First-principles data

DFT-PBEsol run on IrCu (P4/nmm) finished: conventional cell volume = 51.26 Å³, number of formula units Z = 2
DFT-r2SCAN run on U2MnC3 (#71) finished: conventional cell volume (12 atoms) = 159.6 Å³, volume per atom = 13.30 Å³
DFT-r2SCAN run on Sc3Nb2Si4 (#14) finished: conventional cell volume (Z = 2) = 312.1 Å³
DFT-PBEsol run on Li2TaNbP2I2 (#187) finished: conventional cell volume (24 atoms) = 469.8 Å³
DFT-PBEsol run on cubic Laves phase Au2Bi finished: conventional cell volume (24 atoms) = 501.1 Å³
rVV10 run on MoSSe (Pnma) finished: conventional cell volume = 240.9 Å³, number of formula units Z = 4
DFT-r2SCAN run on Pm3OSF5 (#6) finished: conventional cell volume (20 atoms) = 305.0 Å³, volume per atom = 15.25 Å³
DFT-r2SCAN run on GeSi2O6 (#5) finished: conventional cell volume = 232.4 Å³, number of formula units Z = 2
DFT-r2SCAN run on BaRhCoSn2 (#129) finished: conventional cell volume (Z = 2) = 223.9 Å³
SCAN run on BaMgO2 (#129) finished: conventional cell volume (Z = 2) = 119.6 Å³
MACE-MPA-0 (machine-learned potential) run on LuScAl2O6 (#123) finished: conventional cell volume = 96.99 Å³, number of atoms in the cell = 10
DFT-PBEsol run on Ta2O5 (Pmmn) finished: conventional cell volume (Z = 2) = 193.9 Å³